hybrid DFT (HSE06) predicts that K3CuO3 in P-1 has a calculated min. direct gap of 2.73 eV and a calculated SOC-corrected band gap of 2.68 eV.

DFT (r2SCAN) predicts that Ir5AuZn6 in Immm has a mean Ir Bader volume of 17.9 Å^3, a mean Au Bader volume of 17.7 Å^3 and a mean Zn Bader volume of 9.7 Å^3.

DFT (r2SCAN) predicts that Sc4AuZnGa2 in R-3m has a perceptual lightness L* of 75, a colour parameter a* of 1, a CIELAB b* of 1 and a CIELAB chroma of 2.

DFT (r2SCAN) gives a (110)-oriented ScV2 surface in #139 (d_slab = 9.0 Å) an average nearest-neighbor distance ⟨dNN⟩ of 2.507 angstrom, a slab thickness d between the centres of the outermost atoms of 7.188 angstrom and a min. internuclear distance of 2.316 angstrom.

DFT (r2SCAN) gives Ca2RuN2 in #12 a magnetization M of 0.00 Bohr magnetons per atom.

BEEF-vdW predicts that Rb2CO3 (dirubidium carbonate) in #14 has a heat of formation of -1.78 eV atom⁻¹. In the lab, Rb2CO3 (P21/c) shows a formation enthalpy of -1136 kJ/mol (298 K).

DFT (r2SCAN) predicts that Pt5SiAs in #123 has a density of states N(E) averaged over approximately EF ± 0.2 eV of 0.487 states/eV per atom.

DFT (r2SCAN) predicts that Fe6NiPt12 in #148 has a net magnetization of 1.08 T and a spin polarization at EF of -54 %.

r2SCAN+rVV10 predicts that Na3RuCl7 in #8 has a 4d-projected electron count per Ru site in the occupied bands of 6.2, a centroid of the occupied Ru 4d PDOS (E_VBM = 0) of -3.45 eV, a 3p-projected electron count per Cl site in the occupied bands of 5.5 and a centroid of the occupied Cl 3p PDOS (E_VBM = 0) of -2.47 eV.

r2SCAN+rVV10 gives Cs3AlTe3 in #14 (temp. 300 K) a frequency ω at which the normalized cumulative κL of 100 nm grains reaches 50% of 17 cm^-1 and a frequency ω at which the normalized cumulative κL of 100 nm grains reaches 90% of 71 cm^-1.

r2SCAN+rVV10 gives Se-Te-Ge glass (35 at.% Te and 15 at.% Ge, balance Se) (remark: a learned potential made the glass) a cv (harmonic, 500 K) of 0.258 J/(g K) and a cv (harmonic, 600 K) of 0.260 J/(g K).

DFT (r2SCAN) predicts that Ac5Pd2O12 in #12 has an electronic density of states N(EF) with SO coupling of 0.47 per eV per atom.

r2SCAN+rVV10 gives K4AgAt3 in Cmmm an energy above the convex hull of 83 meV/atom, a crystal density of 4.12 g/cm^3 and a formation energy with SOC of -0.947 eV atom⁻¹.

r2SCAN+rVV10 predicts that Cs2(NO3)(N3) in #113 has a volume per atom of 18.7 A^3/atom.

DFT (r2SCAN) predicts that Sr6AlIr2O12 in #12 (temp. 300 K) has a frequency at 50% cumulative lattice thermal conductivity of 60 cm^-1 and a frequency at 90% cumulative lattice thermal conductivity of 152 cm^-1.

hybrid DFT (HSE06) predicts that NaIBr3 in P-1 has a calculated min. direct gap of 2.57 eV, a calculated SOC-corrected band gap of 2.38 eV and a calculated direct gap Eg,dir with spin-orbit coupling included of 2.48 eV.